Simulation summary

Crystal & Space group & Theory & Remark & Formation energy referenced to the Pmc21 phases of ZnGaNO and ZnGaNS [meV/atom] \\
\hline
monoclinic Zn$_{2}$Ga$_{2}$N$_{2}$SO & Pm & PBEsol+D3(BJ) & doubtful: it includes the strain energy of another functional's geometry & 64.91 \\